Calculated properties

orthorhombic francium cobalt sulfide (Fr2CoS2) [Ibam] / r2SCAN+rVV10 / me* along c 2.1 mₑ / effective mass of electrons along the crystallographic b axis 14 mₑ / electron effective mass along the a axis 15 mₑ
cubic SrCaAlTaO6 [F-43m] / PBEsol / modulus of rigidity (Hill average) 110.6 GPa / Young's modulus E in the Hill approximation 276.9 GPa / max. Γ phonon freq. (computed cell) 882.8 cm⁻¹ / Poisson's ratio (Voigt–Reuss–Hill average) 0.251 / longitudinal sound velocity vl (polycrystalline) 7.305 km/s / transverse elastic wave velocity in the polycrystal 4.211 km/s
tetragonal magnesium rhodium germanide (MgRh4Ge6) [I-42m] / r²SCAN / ρλ product along the least favorable axis 98.4 ×10⁻¹⁶ Ω m²
YRh2Ga3 [P6/mmm] / PBEsol / basal-plane ρλ 17.92 10⁻¹⁶ Ω m² / Poisson's ratio (Voigt–Reuss–Hill average) 0.323 / longitudinal sound velocity vl (polycrystalline) 5.087 km/s / transverse elastic wave velocity in the polycrystal 2.602 km/s / Debye temperature ΘD from the average sound velocity 340.0 K
triclinic indium vanadium oxide (InV2O6) [P-1] / r2SCAN+U and HSE06 / highest polar LO phonon frequency 940 cm⁻¹
Hf3CN [Fddd] / r²SCAN / E_f -1.3 eV atom⁻¹
monoclinic ordered PbCd0.5Zn0.5Se2 [Pm], at p = 0.5 GPa / PET-MAD-S 1.6 (machine-learned potential) / cell volume per atom 31 Å^3/atom
orthorhombic intermetallic Ba3Rh3Sn [Cmcm] / r²SCAN / nearest-neighbour Rh–Sn distance 2.68 Å / nearest-neighbour Rh–Rh distance 2.72 Å / nearest-neighbour Ba–Rh distance 3.07 Å
tetragonal calcium silver gold silicide (Ca2AgAu4Si3) [P-4m2] / r²SCAN / D(EF) 0.34 per eV per atom
rhombohedral intermetallic Zr2V3Ni [R-3m] / r²SCAN / B 130 GPa
monoclinic barium orthosilicate [P21/m], evaluated at temperature T = 300 K / r²SCAN / lattice thermal conductivity 1.3 W m-1 K-1 / kL (no isotope scattering) 1.3 W m-1 K-1 / phonon thermal conductivity for a grain size of 100 nm 1.1 W m-1 K-1 / thermal diffusivity of the lattice 0.74 mm²/s / isochoric heat capacity Cv 1.78 MJ/(m³ K) / Cv-weighted anharmonic phonon linewidth as % of frequency 5.4
hexagonal strontium nickel copper phosphide (Sr2NiCuP2) [P-6m2] / PBEsol / cell volume per atom 20 Å^3/atom